Computed values

CrHfTiO7 (space group R-3m)
functional: r2SCAN+rVV10
total spin moment: 0.00 μB/formula unit

Ni2Pt (space group P-1)
functional: r2SCAN meta-GGA
total magnetic moment: 2.0 μB per formula unit

orthorhombic NaFeO2·H2O (space group P2_12_12_1)
functional: r2SCAN+rVV10
total magnetic moment: 0.00 μB per formula unit

orthorhombic YSBr (space group Pmmn)
functional: r2SCAN+D4
total spin moment: 0.00 μB/formula unit

orthorhombic RuRhNaO4 (space group Pnma)
functional: r2SCAN meta-GGA
total spin moment: 0.00 μB per formula unit

triclinic TlGeSe3 (space group P-1)
functional: r2SCAN meta-GGA
total spin moment: 0.00 μB/formula unit

rock-salt PbTe
functional: HSE06+D3
net moment: 0.00 μB/formula unit

hexagonal CoNi3 (space group P6_3/mmc)
functional: r2SCAN meta-GGA
total magnetic moment per formula unit: 4.20 μB

ScHf2Fe9 (space group R-3m)
functional: DFT (PBEsol)
net moment: 12.88 μB/formula unit

orthorhombic Co2O3 (space group Pbcn)
functional: r2SCAN meta-GGA
net magnetic moment: 0.00 μB per formula unit

monoclinic AuPd2Mn2 (space group C2/m)
functional: r2SCAN meta-GGA
net moment: 0.00 μB/formula unit

orthorhombic RuVSi (space group Pnma)
functional: r2SCAN meta-GGA
magnetic moment: 0.00 μB per formula unit

β-U2N3
functional: DFT (PBEsol)
total spin moment: 2.99 μB/formula unit

orthorhombic Sn3UPm (space group Pmma)
functional: r2SCAN meta-GGA
remark: 4f moments left out
net moment per formula unit: 0.00 μB

trigonal Bi2ZnMgCa (space group P3m1)
functional: HSE06+D3
total spin moment per formula unit: 0.00 μB

tetragonal Mn4Nb5P4 (space group I4/m)
functional: DFT (PBE)
total magnetic moment: 0.00 μB per formula unit